DFT results

1. Mn3Co4Si in Im-3m: r2SCAN magnetic moment 13.03 μB/formula unit
2. HgO in P63mc: r2SCAN magnetic moment 0.00 μB/formula unit
3. LaTe in P6_3/mmc, hexagonal: r2SCAN magnetic moment 0.00 μB/formula unit
4. La2NiCoO6 in P2_1/c, monoclinic: r²SCAN+U magnetic moment 3.0 μB/formula unit
5. SrIrH7 in P2_12_12_1, orthorhombic: r²SCAN+rVV10 magnetic moment 0.00 μB/formula unit
6. MnCo3Ni in Cm, monoclinic: HISS (remark: doubtful: the cell isn't fully relaxed; another spin order may be lower) magnetic moment 11.00 μB/formula unit
7. body-centered tetragonal ZnO: r²SCAN+rVV10 magnetic moment 0.00 μB/formula unit
8. LiNpBr4 in Imma: r²SCAN+rVV10 magnetic moment 0.00 μB/formula unit
9. TiNiAg in I4mm, tetragonal: r2SCAN magnetic moment 0.00 μB/formula unit
10. Pd2PtNi5 in Cmmm: PBEsol (remark: another spin order may be lower) magnetic moment 4.44 μB/formula unit
11. stannite Cu2ZnSiTe4 in I-42m: r²SCAN+rVV10 magnetic moment 0.00 μB/formula unit
12. NbV3O6 in R-3, rhombohedral: r²SCAN+U magnetic moment 0.00 μB/formula unit
13. SrTeO3 in P2_1/c, monoclinic: r²SCANh magnetic moment 0.00 μB/formula unit
14. MgCoGe in P4/nmm: r²SCAN+rVV10 (remark: the magnetic order is undecided) magnetic moment 0.00 μB/formula unit
15. LuAg2ScO4 in P2/m: r2SCAN magnetic moment 0.00 μB/formula unit
16. Li7N2Cl in Cm, monoclinic: r²SCANh magnetic moment 0.00 μB/formula unit
17. TaNbS4 in P-6m2, hexagonal: LDA magnetic moment 0.00 μB/formula unit
18. TiNb2 in Cmcm, orthorhombic: r2SCAN magnetic moment 0.70 μB/formula unit
19. YPdAs in P-62m: PBE magnetic moment 0.00 μB/formula unit
20. BiPtSe in P-3m1, trigonal: r²SCAN+rVV10 magnetic moment 0.00 μB/formula unit
21. Ti6TaPd9 in Pmma: r2SCAN (remark: the magnetic order is undecided) magnetic moment 4.05 μB/formula unit
22. Li2LaSbTe4 in C2, monoclinic: r2SCAN magnetic moment 0.00 μB/formula unit
23. MnBeGeSiAs4 in I-4, tetragonal: LAK (remark: another spin order may be lower) magnetic moment 5.00 μB/formula unit
24. TiO2 in Pm-3m, cubic: r2SCAN magnetic moment 0.00 μB/formula unit
25. LuMn2Ga2C in P4/mmm, tetragonal: r2SCAN magnetic moment 0.00 μB/formula unit
26. HgMnSeTe in P-4m2, tetragonal: WC (remark: not the ground state) magnetic moment 4.96 μB/formula unit
27. Co2IrPt2 in I4/mmm, tetragonal: r2SCAN magnetic moment 0.00 μB/formula unit
28. NbO in Pm-3m, cubic: r2SCAN magnetic moment 0.00 μB/formula unit
29. rutile GeO2 in P4_2/mnm, tetragonal: r2SCAN magnetic moment 0.00 μB/formula unit
30. Zr2MnNi2 in Immm, orthorhombic: SCAN (remark: other calculations of this phase find no net moment) magnetic moment 3.43 μB/formula unit
31. BiVH6 in R-3, rhombohedral: LAK (remark: another spin order may be lower) magnetic moment 2.0 μB/formula unit
32. Hf2AgN in Cmcm, orthorhombic: r2SCAN magnetic moment 0.00 μB/formula unit